Compound	Symmetry	Functional	Result
Ga₄SnS₇	Pc	HSE06	cell volume 571.7 Å³; number of atoms in the cell 24
RuAl₂	Pnma	HSE06	unit cell volume 164.9 Å³; number of formula units Z 4; volume per atom 13.74 Å³
CaLaLiS₃	C2/m	PBEsol	unit cell volume (Z = 4) 537.1 Å³
Ta₅W	Cmmm	PBEsol	cell volume V (12 atoms) 207.3 Å³
Mg5SSeTe3	R3m	r²SCAN	conventional cell volume (hexagonal axes) 892.1 Å³; number of atoms in the cell 30
BaYGe₂	Cmcm	r²SCAN	volume of the conventional unit cell 901.1 Å³; number of formula units Z 8
KGaTe₂	C2/c	r²SCAN+rVV10	unit cell volume 2241 Å³; number of atoms in the cell 64
L10 PdAu	-	r²SCAN+rVV10	volume of the unit cell 32.04 Å³; number of formula units Z 1
AgCuS	P63/mmc	vdW-DF2	cell volume V (6 atoms) 115.5 Å³
high quartz (SiO₂)	-	rigid-ion Morse (force field)	unit cell volume (Z = 3) 124.6 Å³; volume per atom 13.85 Å³
Mn2Fe2Co3	I4/mmm	PBEsol	unit-cell volume (14 atoms) 150.7 Å³; volume per atom 10.76 Å³
cinnabar (HgS)	-	HSEsol	unit cell volume 143.3 Å³; number of formula units Z 3